DFT results

Al5Si4C4N5 (space group P3m1), gap: HSE06, wavelength: 589, thickness: 500 by r2SCAN+rVV10 with independent particles and HSE06's gap => difference in optical absorption threshold between polarizations 0.69 eV, linear absorption coefficient at a wavelength of 589 nm 0.00 per μm, theoretical maximum solar cell efficiency for a film 500 nm thick 0.9 %, IPA optical dielectric constant 5.10
YMoO3 (space group Pnma), gap: HSE06, wavelength: 589, thickness: 500 by r2SCAN+U with independent particles and HSE06's gap => difference in optical absorption threshold between polarizations 0.07 eV, linear absorption coefficient at a wavelength of 589 nm 0.00 per μm, theoretical maximum solar cell efficiency for a film 500 nm thick 3.6 %, IPA optical dielectric constant 5.12, Abbe no. 16.4
Sb2TeSe2 (space group R3m) by r2SCAN with independent particles and HSE06's gap => difference in optical absorption threshold between polarizations 0.02 eV, IPA optical dielectric constant 35.79, theoretical maximum solar cell efficiency for a film 500 nm thick 12.0 %, linear absorption coefficient at a wavelength of 589 nm 91.65 per μm